compound  space group  theory  remark  result  expt.
Mn2CoCd  F-43m, #216  r2SCAN  not the ground state; doubtful  formation energy 0.22 eV/atom  -
Cs3CoCl5  Pnma  r2SCAN+U+rVV10  the magnetic order is undecided  largest atomic moment 2.57 μB; magnetisation 0.00 T; lead of parallel spins over the best other order 0.0 meV per magnetic atom  Cs3CoCl5 (tetragonal, I4/mcm): ordered moment 3.2 μB (for Co, neutron diffraction)
ScHfCu2  P4/mmm, #123  r2SCAN  -  sizes of spin moments (with spin-orbit coupling, Hf) 0.15 μB; net spin moment (with spin-orbit coupling) 0.34 μB per formula unit  -
VRuAs  F-43m, #216  r2SCAN  -  electronic permittivity 25.4; ionic permittivity 19.5; refractive index 5.04; birefringence 0.000; reflectance below the gap 0.448; electronic polarisability 10.1 Å³ per formula unit  -
Mg4AgIn5  P4/mmm, #123  r2SCAN  -  permittivity at 633 nm (ε1) -28; permittivity at 633 nm (ε2) 31  -
Co2NbMoS6  C2/m, #12  r2SCAN+rVV10  -  density 5.07 g/cm³; energy above competing phases 28 meV/atom; cohesive energy 5.00 eV/atom; states at Fermi level 0.20 per eV per atom  -
AgAsOS  P21, #4  r2SCAN  -  energy above hull 46 meV/atom; cohesive energy 3.46 eV/atom; density 4.63 g/cm³  -
(NH4)2HPO3·H2O  P21/c, #14  HSE06  -  calculated band gap 7.27 eV  -